Within r²SCAN with spin–orbit coupling, electron transport in Pb2(HF2)(PF6)F2 (P-1) is found to have a Seebeck coefficient at room temperature and a carrier concentration of 1e+18 cm⁻³ of -731 μV/K, a Seebeck coefficient at room temperature and a carrier concentration of 1e+19 cm⁻³ of -532 μV/K, a Seebeck coefficient at room temperature and a carrier concentration of 1e+20 cm⁻³ of -335 μV/K and a Seebeck coefficient at room temperature and a carrier concentration of 1e+21 cm⁻³ of -141 μV/K.

Holes in Mg2Ti3O8 (P63mc) was studied in r²SCAN with spin–orbit coupling (remark: The holes are so heavy that they may hop rather than move in bands, which the calculation assumes), where its Seebeck coefficient at room temperature and a carrier concentration of 1e+18 cm⁻³ equals 826 μV/K, its Seebeck coefficient at room temperature and a carrier concentration of 1e+19 cm⁻³ equals 628 μV/K, its Seebeck coefficient at room temperature and a carrier concentration of 1e+20 cm⁻³ equals 430 μV/K and its Seebeck coefficient at room temperature and a carrier concentration of 1e+21 cm⁻³ equals 234 μV/K.

Within r²SCAN with spin–orbit coupling, electron transport in SrAg2S2 (P-3m1) is found to have a Seebeck coefficient at room temperature and a carrier concentration of 1e+18 cm⁻³ of -290 μV/K, a Seebeck coefficient at room temperature and a carrier concentration of 1e+19 cm⁻³ of -119 μV/K and a Seebeck coefficient at room temperature and a carrier concentration of 1e+20 cm⁻³ of -33 μV/K.

Electrons in K2ZrSi3O9 (P63/m) was studied in HSE06 with spin–orbit coupling, where its Seebeck coefficient at room temperature and a carrier concentration of 1e+18 cm⁻³ equals -413 μV/K, its Seebeck coefficient at room temperature and a carrier concentration of 1e+19 cm⁻³ equals -225 μV/K and its Seebeck coefficient at room temperature and a carrier concentration of 1e+20 cm⁻³ equals -73 μV/K.

Electron transport in rock-salt KBr (Fm-3m) was studied in r²SCAN with spin–orbit coupling, where its Seebeck coefficient at room temperature and a carrier concentration of 1e+18 cm⁻³ equals -371 μV/K, its Seebeck coefficient at room temperature and a carrier concentration of 1e+19 cm⁻³ equals -183 μV/K and its Seebeck coefficient at room temperature and a carrier concentration of 1e+20 cm⁻³ equals -54 μV/K.

Within HSE06 with spin–orbit coupling, holes in the valence band of 2H-GaSb is found to have a Seebeck coefficient at room temperature and a carrier concentration of 1e+18 cm⁻³ of 288 μV/K, a Seebeck coefficient at room temperature and a carrier concentration of 1e+19 cm⁻³ of 135 μV/K and a Seebeck coefficient at room temperature and a carrier concentration of 1e+20 cm⁻³ of 66 μV/K.

Electron transport in NbCoSn (F-43m) was studied in HSE06 with spin–orbit coupling, where its Seebeck coefficient at room temperature and a carrier concentration of 1e+18 cm⁻³ equals -586 μV/K, its Seebeck coefficient at room temperature and a carrier concentration of 1e+19 cm⁻³ equals -389 μV/K, its Seebeck coefficient at room temperature and a carrier concentration of 1e+20 cm⁻³ equals -199 μV/K and its Seebeck coefficient at room temperature and a carrier concentration of 1e+21 cm⁻³ equals -64 μV/K.

Within HSE06 with spin–orbit coupling, holes in the valence band of AgBF4 (Pnma) (remark: The holes are so heavy that they may hop rather than move in bands, which the calculation assumes) is found to have a Seebeck coefficient at room temperature and a carrier concentration of 1e+18 cm⁻³ of 831 μV/K, a Seebeck coefficient at room temperature and a carrier concentration of 1e+19 cm⁻³ of 633 μV/K, a Seebeck coefficient at room temperature and a carrier concentration of 1e+20 cm⁻³ of 435 μV/K and a Seebeck coefficient at room temperature and a carrier concentration of 1e+21 cm⁻³ of 236 μV/K.

Electron transport in Li2PdO2 (Immm) was studied in HSE06 with spin–orbit coupling, where its Seebeck coefficient at room temperature and a carrier concentration of 1e+18 cm⁻³ equals -582 μV/K, its Seebeck coefficient at room temperature and a carrier concentration of 1e+19 cm⁻³ equals -385 μV/K, its Seebeck coefficient at room temperature and a carrier concentration of 1e+20 cm⁻³ equals -197 μV/K and its Seebeck coefficient at room temperature and a carrier concentration of 1e+21 cm⁻³ equals -64 μV/K.

Within HSE06, holes in the valence band of KSmTe2 (R-3m) is found to have a Seebeck coefficient at room temperature and a carrier concentration of 1e+18 cm⁻³ of 493 μV/K, a Seebeck coefficient at room temperature and a carrier concentration of 1e+19 cm⁻³ of 298 μV/K, a Seebeck coefficient at room temperature and a carrier concentration of 1e+20 cm⁻³ of 128 μV/K and a Seebeck coefficient at room temperature and a carrier concentration of 1e+21 cm⁻³ of 25 μV/K.

Holes in the valence band of Ti2FeNiSb2 (R3m) was studied in HSE06 with spin–orbit coupling, where its Seebeck coefficient at room temperature and a carrier concentration of 1e+18 cm⁻³ equals 638 μV/K, its Seebeck coefficient at room temperature and a carrier concentration of 1e+19 cm⁻³ equals 441 μV/K, its Seebeck coefficient at room temperature and a carrier concentration of 1e+20 cm⁻³ equals 256 μV/K and its Seebeck coefficient at room temperature and a carrier concentration of 1e+21 cm⁻³ equals 117 μV/K.

Electrons in Sr2MgSbAs (Cmc21) was studied in r²SCAN with spin–orbit coupling, where its Seebeck coefficient at room temperature and a carrier concentration of 1e+18 cm⁻³ equals -405 μV/K, its Seebeck coefficient at room temperature and a carrier concentration of 1e+19 cm⁻³ equals -216 μV/K, its Seebeck coefficient at room temperature and a carrier concentration of 1e+20 cm⁻³ equals -78 μV/K and its Seebeck coefficient at room temperature and a carrier concentration of 1e+21 cm⁻³ equals -37 μV/K.

Within HSE06 with spin–orbit coupling, holes in the valence band of CaZr4O9 (C2/m) is found to have a Seebeck coefficient at room temperature and a carrier concentration of 1e+18 cm⁻³ of 580 μV/K, a Seebeck coefficient at room temperature and a carrier concentration of 1e+19 cm⁻³ of 382 μV/K, a Seebeck coefficient at room temperature and a carrier concentration of 1e+20 cm⁻³ of 192 μV/K and a Seebeck coefficient at room temperature and a carrier concentration of 1e+21 cm⁻³ of 92 μV/K.

Electron transport in RbSc(SO4)2 (P-3m1) was studied in HSE06 with spin–orbit coupling, where its Seebeck coefficient at room temperature and a carrier concentration of 1e+18 cm⁻³ equals -562 μV/K, its Seebeck coefficient at room temperature and a carrier concentration of 1e+19 cm⁻³ equals -365 μV/K, its Seebeck coefficient at room temperature and a carrier concentration of 1e+20 cm⁻³ equals -178 μV/K and its Seebeck coefficient at room temperature and a carrier concentration of 1e+21 cm⁻³ equals -36 μV/K.

Electron transport in Pb7SnTe8 (Fm-3m) was studied in HSE06 with spin–orbit coupling, where its Seebeck coefficient at room temperature and a carrier concentration of 1e+18 cm⁻³ equals -142 μV/K, its Seebeck coefficient at room temperature and a carrier concentration of 1e+19 cm⁻³ equals -101 μV/K and its Seebeck coefficient at room temperature and a carrier concentration of 1e+20 cm⁻³ equals -40 μV/K.

Electron transport in VFeRuAl (F-43m) was studied in HSE06 with spin–orbit coupling, where its Seebeck coefficient at room temperature and a carrier concentration of 1e+18 cm⁻³ equals -460 μV/K, its Seebeck coefficient at room temperature and a carrier concentration of 1e+19 cm⁻³ equals -266 μV/K, its Seebeck coefficient at room temperature and a carrier concentration of 1e+20 cm⁻³ equals -104 μV/K and its Seebeck coefficient at room temperature and a carrier concentration of 1e+21 cm⁻³ equals -29 μV/K.

Within r²SCAN with spin–orbit coupling, electron transport in Al2TeO6 (P42/mnm) is found to have a Seebeck coefficient at room temperature and a carrier concentration of 1e+18 cm⁻³ of -393 μV/K, a Seebeck coefficient at room temperature and a carrier concentration of 1e+19 cm⁻³ of -203 μV/K and a Seebeck coefficient at room temperature and a carrier concentration of 1e+20 cm⁻³ of -64 μV/K.

Within r²SCAN with spin–orbit coupling, holes in the valence band of NbO2I (Pnma) (remark: The undoped crystal's own electrons and holes change the coefficient by 10 μV/K or more up to 10¹⁸ per cm³ at 900 K, and the second set's often at heavier doping and lower temperature too. Those values hang on the gap, and on giving electrons and holes the same relaxation time. r2SCAN usually makes a gap too narrow. HSE06 gives these bands a gap of 1.67 eV) is found to have a Seebeck coefficient at room temperature and a carrier concentration of 1e+18 cm⁻³ of 586 μV/K, a Seebeck coefficient at room temperature and a carrier concentration of 1e+19 cm⁻³ of 389 μV/K, a Seebeck coefficient at room temperature and a carrier concentration of 1e+20 cm⁻³ of 203 μV/K and a Seebeck coefficient at room temperature and a carrier concentration of 1e+21 cm⁻³ of 64 μV/K.

Electron transport in 2H-CuAlO2 was studied in r²SCAN with spin–orbit coupling, where its Seebeck coefficient at room temperature and a carrier concentration of 1e+18 cm⁻³ equals -475 μV/K, its Seebeck coefficient at room temperature and a carrier concentration of 1e+19 cm⁻³ equals -280 μV/K and its Seebeck coefficient at room temperature and a carrier concentration of 1e+20 cm⁻³ equals -107 μV/K.

Within r²SCAN with spin–orbit coupling, electron transport in ZrSnTe (P4/nmm) (remark: The undoped crystal's own electrons and holes change the coefficient by 10 μV/K or more up to 10²¹ per cm³ at 300 K, up to 10²¹ at 600 K and up to 10²¹ at 900 K, and the second set's often at heavier doping and lower temperature too. Those values, of which some even have their sign reversed, hang on the overlap, and on giving electrons and holes the same relaxation time. r2SCAN can close a real gap. HSE06 gives these bands no gap) is found to have a Seebeck coefficient at room temperature and a carrier concentration of 1e+20 cm⁻³ of -12 μV/K and a Seebeck coefficient at room temperature and a carrier concentration of 1e+21 cm⁻³ of -33 μV/K.

Within HSE06 with spin–orbit coupling, holes in the valence band of AlB2-type HfB2 is found to have a Seebeck coefficient at room temperature and a carrier concentration of 1e+18 cm⁻³ of -10 μV/K, a Seebeck coefficient at room temperature and a carrier concentration of 1e+19 cm⁻³ of -10 μV/K, a Seebeck coefficient at room temperature and a carrier concentration of 1e+20 cm⁻³ of -10 μV/K and a Seebeck coefficient at room temperature and a carrier concentration of 1e+21 cm⁻³ of -13 μV/K.

Within HSE06 with spin–orbit coupling, holes in the valence band of Zn4Se3S (R3m) is found to have a Seebeck coefficient at room temperature and a carrier concentration of 1e+18 cm⁻³ of 435 μV/K, a Seebeck coefficient at room temperature and a carrier concentration of 1e+19 cm⁻³ of 246 μV/K, a Seebeck coefficient at room temperature and a carrier concentration of 1e+20 cm⁻³ of 103 μV/K and a Seebeck coefficient at room temperature and a carrier concentration of 1e+21 cm⁻³ of 40 μV/K.

Electron transport in CaMg2As2 (P-3m1) was studied in HSE06 with spin–orbit coupling, where its Seebeck coefficient at room temperature and a carrier concentration of 1e+18 cm⁻³ equals -548 μV/K, its Seebeck coefficient at room temperature and a carrier concentration of 1e+19 cm⁻³ equals -351 μV/K, its Seebeck coefficient at room temperature and a carrier concentration of 1e+20 cm⁻³ equals -166 μV/K and its Seebeck coefficient at room temperature and a carrier concentration of 1e+21 cm⁻³ equals -39 μV/K.

Electron transport in MgInGaSe4 (I-4) was studied in HSE06 with spin–orbit coupling, where its Seebeck coefficient at room temperature and a carrier concentration of 1e+18 cm⁻³ equals -293 μV/K, its Seebeck coefficient at room temperature and a carrier concentration of 1e+19 cm⁻³ equals -120 μV/K and its Seebeck coefficient at room temperature and a carrier concentration of 1e+20 cm⁻³ equals -32 μV/K.